DFT results

| Compound | Symmetry | Functional | Result |
|---|---|---|---|
| Ti-Mo-Ru-Co compound Ti3MoRu3Co | P4mm, tetragonal | CHGNet 0.3.0 (machine-learned potential) | unit cell volume 114.7 Å³; number of formula units Z 1 |
| barium iron hafnium oxide BaFe2HfO6 | R3, rhombohedral | GGA-PBEsol | unit cell volume (hexagonal axes, 30 atoms) 362.2 Å³; volume per atom 12.07 Å³ |
| silver indium bromide AgInBr2 | Cmcm, orthorhombic | HSEsol | unit cell volume (16 atoms) 491.2 Å³; volume per atom 30.70 Å³ |
| cesium potassium sulfide CsKS | P4_2/mmc, tetragonal | GGA-PBEsol | conventional cell volume (Z = 2) 232.6 Å³ |
| platinum silicide Pt7Si | Fm-3m, cubic | SCAN | conventional cell volume (32 atoms) 463.4 Å³; volume per atom 14.48 Å³ |
| CuPtPS2 | Cmc2_1, orthorhombic | PET-OMAD-S (machine-learned potential) | volume of the unit cell (20 atoms) 324.8 Å³ |
| AlB5N3As3 | C2, monoclinic | GFN1-xTB (tight binding) | volume of the unit cell (Z = 2) 345.8 Å³ |
| Ca-Au-Sn compound Ca2AuSn | P4/mmm, tetragonal | GGA-PBEsol | unit-cell volume 99.74 Å³; number of formula units Z 1 |
| V5HTe4 | I4/m, tetragonal | GGA-PBEsol | unit-cell volume (20 atoms) 355.2 Å³; volume per atom 17.76 Å³ |
| W-Mo compound WMo | Cmme, orthorhombic | EAM (force field) | unit cell volume 126.2 Å³; number of atoms in the cell 8; volume per atom 15.78 Å³ |
| ZnRa2SO6 | Fm-3m, cubic | LDA | volume of the conventional unit cell 485.3 Å³; number of formula units Z 4; volume per atom 12.13 Å³ |
| PbVO5SeF | Pbca, orthorhombic | r2SCAN+D4 | unit-cell volume (72 atoms) 1034 Å³ |
| orthorhombic ZnGeN2 | Pna21 | HSEsol | cell volume V (16 atoms) 177.8 Å³ |
| Y-Mg-Pt compound Y3MgPt12 | P4/mmm, tetragonal | r²SCAN | volume of the unit cell (Z = 1) 267.0 Å³ |
| Ti-Ta-Mo compound Ti2TaMo6 | C2/m, monoclinic | GGA-PBEsol | unit cell volume 280.7 Å³; number of formula units Z 2 |
| 2H-NbSe2 | P63/mmc | r²SCAN | cell volume V 142.2 Å³; number of atoms in the cell 6; volume per atom 23.70 Å³ |